Calculated properties

Pd2SnTe (P21/c, #14); r²SCAN; field gradient Vzz (Sn) 8.20 ×10²¹ V/m²; field gradient's asymmetry (Sn) 0.64; field gradient Vzz (Te) 11.3 ×10²¹ V/m²; field gradient's asymmetry (Te) 0.62
Ti3Te (P21/m, #11); r²SCAN; states at Fermi level with spin-orbit coupling 0.63 per eV per atom
Gd2RhGa4Ge2 (I4/mmm); r²SCAN; field gradient Vzz (Gd) -0.53 ×10²¹ V/m²; field gradient's asymmetry (Gd) 0.67; quadrupole coupling size (Gd) 16.1 MHz; highest NQR line (Gd) 8.66 MHz; field gradient Vzz (Rh) 1.21 ×10²¹ V/m²; field gradient's asymmetry (Rh) 0.47
Rh3Pt3Au2Zn4 (I4/mmm, #139), uniaxially strained by -1.6% along [001]; GGA-PBEsol (remark: without LO-TO splitting); highest zone-center phonon frequency 245 cm⁻¹
La2AgZn4Ge3 (P-4m2, #115); r²SCAN; plasma frequency 2.89 eV; rms Fermi velocity 5.77 ×10⁵ m/s; resistivity times mean free path 37.4 ×10⁻¹⁶ Ω m²; lowest plasma frequency 1.23 eV; highest plasma frequency 3.43 eV; resistivity times mean free path along best axis 27.4 ×10⁻¹⁶ Ω m²
La2CoPdN (P4/mmm, #123); r²SCAN; colour CIELAB (L*) 75; colour CIELAB (a*) 0.00; colour CIELAB (b*) 2; colour CIELAB (C*) 2
PtZn4 (Cm); r²SCAN; root-mean-square Fermi velocity 8.11 10⁵ m/s; plasma frequency along a 5.26 eV; plasma frequency along b 4.53 eV; plasma frequency along c 4.66 eV
magnesium metavanadate (C2/m, #12); r²SCAN; elastic constant (C11) 61.3 GPa; elastic constant (C12) -0.8 GPa; elastic constant (C13) 23.7 GPa; elastic constant (C22) 134 GPa; elastic constant (C23) 62.3 GPa; elastic constant (C33) 115 GPa